r2SCAN meta-GGA gives K2Ag2Cd2SeS3 (#1) an ε_∞ (isotropic average) of 4.564 and a directionally averaged long-wavelength refractive index of 2.136. DFT (PBEsol) gives Sr2AuO2I (R-3m) a static ε_r of 8.8. r2SCAN+rVV10 predicts that La2YFeBi (#123) has a La-5d N(E_F) per eV per La atom of 0.74, a La-4f N(E_F) per eV per La atom of 0.13, an Y-4d N(E_F) per eV per Y atom of 0.47, a Fe-3d N(E_F) per eV per Fe atom of 0.59, a Bi-6s N(E_F) per eV per Bi atom of 0.008 and a Bi-6p N(E_F) per eV per Bi atom of 0.086. r2SCAN meta-GGA predicts that Zr6CuC4 (#63) has an unscreened intraband plasma energy of 2.24 eV, a lowest of the three principal unscreened plasma energies of 1.63 eV, a lowest plasmon energy of 18.78 eV, an α_s (opaque sample) of 50 %, a T_lum (film thickness 10 nm) of 34 % and a hyperbolic window width of 0.00 eV. r2SCAN+U gives Bi2NiHfO6 (#14) an effective mass of electrons of 1.00 mₑ. r2SCAN meta-GGA gives Np-237 Mossbauer data on NpO2(IO3) (#33) a δ(Np) relative to NpAl2 of -24 mm/s. r2SCAN meta-GGA gives Pt7InB2 (#21) a hyperbolic window width of 0.00 eV and a mean imaginary dielectric constant ε₂ due to interband transitions at wavelengths of 800 to 2500 nm of 47. r2SCAN shifted to the HSE06 gap predicts that SnNbF6 (C2/m) has a static refractive index n(0) of 1.60, an electronic dielectric constant of 2.57, a refractive index n (λ = 589 nm) of 1.66, a birefringence in the long-wavelength limit of 0.033, a birefringence at 589 nm of 0.055 and a photon energy at which the direct absorption coefficient reaches 1 μm⁻¹ of 2.28 eV. r2SCAN meta-GGA gives Mg3ZnSe3Te (Pm) a formation energy of -1.22 eV atom⁻¹. HSE06 with spin–orbit coupling predicts that p-type carriers in GaF2 (#15) has an absolute Seebeck coefficient S(T = 300 K) at doping level N = 1e+18 cm⁻³ of 601 uV/K, an absolute Seebeck coefficient S(T = 300 K) at doping level N = 1e+19 cm⁻³ of 403 uV/K, an absolute Seebeck coefficient S(T = 300 K) at doping level N = 1e+20 cm⁻³ of 214 uV/K and an absolute Seebeck coefficient S(T = 300 K) at doping level N = 1e+21 cm⁻³ of 58 uV/K. DFT-LDA predicts that NiCu (#156) (at a pressure of 2 GPa) has a V/N of 10.4 Å^3/atom. r2SCAN+rVV10 predicts that P-62m TaN(10-11) on F-43m BeS(100), fit 2 (remark: this method failed a lab check: work of separation) has a work of separation W_sep of 1.56 J m-2. EAM (force field) predicts that NiPt2Au9 (#12) (-1.5% isotropic strain within the (001) plane) has a V/N of 16.0 Å^3/atom. r2SCAN+U gives Sr3CaMn2Ti2O12 (#35) a valence band edge splitting ΔE_v between spin channels of 0.07 eV and an opposite-spin conduction band edge above the CBM of 0.02 eV. r2SCAN with HSE06 band edges gives YRh in contact with ZnO(10-10) (remark: this method failed its lab check) an n-type barrier height of -0.32 eV and a p-type barrier height of 2.82 eV. r2SCAN meta-GGA predicts that Sc4AgZn2Ga (R-3m) has an avg. Bader vol. (Sc) of 12.2 Å3, an avg. Bader vol. (Ag) of 27.6 Å3, an avg. Bader vol. (Zn) of 23.7 Å3 and an avg. Bader vol. (Ga) of 27.5 Å3. r2SCAN meta-GGA gives Be3Al2Si6O18 (beryllium aluminum silicate) (#192) (absolute temperature 600 K) a median mean free path of heat carriers of 57 nm, a median speed of heat-carrying phonons of 5.0 km s⁻¹ and a thermal-conductivity-weighted median phonon lifetime of 8.7 ps. HSE06 hybrid DFT predicts that negative charge carriers (e⁻) in In7Te10 (#155) has an absolute Seebeck coefficient S(T = 600 K) at doping level N = 1e+18 cm⁻³ of -644 uV/K, an absolute Seebeck coefficient S(T = 600 K) at doping level N = 1e+19 cm⁻³ of -448 uV/K, an absolute Seebeck coefficient S(T = 600 K) at doping level N = 1e+20 cm⁻³ of -260 uV/K and an absolute Seebeck coefficient S(T = 600 K) at doping level N = 1e+21 cm⁻³ of -81 uV/K. r2SCAN meta-GGA predicts that a (112) slab of Pd6PtIn (#12) has a surface formation energy of 1.46 J m-2. r2SCAN+U predicts that U(PO4)Cl (Cmcm) has an RMS atomic displacement (O, a axis, 298 K) of 0.106 Å, a root-mean-square displacement of oxygen atoms along b at 298 K of 0.094 Å, a root mean square atomic displacement (O, ∥ c, 298 K) of 0.114 Å, an RMS atomic displacement (Cl, a axis, 298 K) of 0.100 Å, a root-mean-square displacement of chlorine atoms along b at 298 K of 0.100 Å and a root mean square atomic displacement (Cl, ∥ c, 298 K) of 0.185 Å. rVV10 gives C2Br3N (#36) (at a pressure of 3 GPa) an effective mass of electrons of 0.96 mₑ. r2SCAN meta-GGA gives Ca2La3N4 (#12) a single-crystal elastic constant C11 of 155 GPa, a single-crystal elastic constant C12 of 48.6 GPa, a single-crystal elastic constant C13 of 40.8 GPa, a single-crystal elastic constant C22 of 172 GPa, a single-crystal elastic constant C23 of 46.1 GPa and a single-crystal elastic constant C33 of 142 GPa. r2SCAN meta-GGA predicts that Ba3Sr2Ca4 (#12) has a d ln μ/d ln V of the magnetic moment μ of -0.35 and a B of 12.1 GPa. r2SCAN meta-GGA predicts that HoZnSn2 (P4/nmm) has a 5p orbital population per Sn atom (occupied states) of 2.9 and a mean energy of the filled tin 5p states measured from the Fermi level of -2.79 eV.